Within MACE-MPA-0 (machine-learned potential), MnIr2In4 [R-3m] (remark: not the ground state) is found to have a formation enthalpy of -0.1 eV/atom.
Within r2SCAN, ordered Zr<sub>0.75</sub>Ti<sub>0.25</sub>O<sub>2</sub> [I-42m] is found to have a formation enthalpy of -3.6 eV/atom.